First-principles data

Compound, Symmetry, Method, Remark, Result
caesium nitrite (CsNO2), P3121, r2SCAN, -, total spin moment 0.00 μB/formula unit
La3PSe2, Immm, r2SCAN, -, total magnetic moment 0.00 μB per formula unit
IrNdSb, I41md, PBEsol+SOC, another spin order may be lower, magnetic moment 3.10 μB/formula unit
Ca3HfMn2O9, P-3m1, rSCAN, -, magnetic moment 0.00 μB/formula unit
GaAl4As5, Cmc21, HSE06, -, net moment m per formula unit 0.00 μ_B
MS2-lithium monoboride, P63/mmc, r2SCAN+rVV10, -, net moment m per formula unit 0.00 μ_B
F12H12KN3Sn4, P1, HSEsol, -, net moment m per formula unit 0.00 μ_B
silver iron disulfide (AgFeS2), I-4, PBEsol, -, total magnetic moment 0.00 μB per formula unit
permanganate of potash (KMnO4), Pnma, r2SCAN+U, -, total magnetic moment per formula unit 0.00 μB
CaF6Re, R-3, HSE06, other calculations of this phase find no net moment, net moment per formula unit 3.00 μB
CaO6W2, Pmn21, r2SCAN, -, total spin moment per formula unit 0.00 μB
ScIrSb, Pnma, r2SCAN, -, magnetic moment 0.00 μB/formula unit
MoCrP2, P63/mmc, r2SCAN, -, total spin moment per formula unit 0.00 μB
HfN3Y2, C2/m, r2SCAN, -, total spin moment 0.00 μB/formula unit
Ca2Os2U, P4/mbm, r2SCAN, -, net moment 1.64 μB/formula unit
AuIn2Pd, Cmcm, r2SCAN+rVV10, -, magnetic moment 0.00 μB per formula unit
B20 cobalt monosilicide, -, r2SCANh, -, magnetic moment 0.00 μB per formula unit
CeCsMnTe3, Cmcm, r2SCAN+rVV10, -, total magnetic moment per formula unit 0.00 μB
Ba4Mn3O10, Cmce, r2SCAN+U, -, total magnetic moment 0.00 μB per formula unit
Nb5AuBeSi, Fmmm, r2SCAN, -, total magnetic moment 0.00 μB per formula unit
Bi2S7Zr2, R-3m, r2SCAN+rVV10, -, net magnetisation 0.00 μB per formula unit
Ba3SrTi4O10, I4/mmm, rMS-RPBEl, another spin order may be lower, total magnetic moment per formula unit 1.02 μB
Au2Hf, I4/mmm, r2SCAN0, -, magnetic moment 0.31 μB/formula unit
Na2MgH4, Pbam, r2SCAN, -, total spin moment 0.00 μB per formula unit